With rVV10, we obtain for trigonal SnTaZrSe6 in #156 a unit-cell volume (9 atoms) of 227.7 Å³.

Calculations on cubic ordered Ba0.5Ca0.5ZrO3 in #225 with rigid-ion Morse (force field) yield a unit-cell volume (40 atoms) of 576.8 Å³.

With r2SCAN-L, we obtain for Pt5In in C2/m a unit-cell volume of 195.9 Å³ and a number of atoms in the cell of 12.

With GFN1-xTB (tight binding), we obtain for trigonal Ge2Si3C3 in #156 a unit-cell volume of 111.7 Å³ and a number of atoms in the cell of 8.

Calculations on hexagonal AlSc3C in #194 with HSE yield a unit-cell volume of 188.7 Å³ and a number of formula units Z of 2.

With r²SCAN, we obtain for tetragonal Fe4LaB4 in #86 a unit-cell volume of 198.5 Å³ and a number of atoms in the cell of 18.

Calculations on Cd3Zn2Se4Te in Imm2 with Stillinger-Weber (force field) yield a unit-cell volume (20 atoms) of 533.4 Å³.

Calculations on orthorhombic Mn2Na2KO4 in #63 with PBE+U yield a unit-cell volume (Z = 4) of 573.5 Å³ and a volume per atom of 15.93 Å³.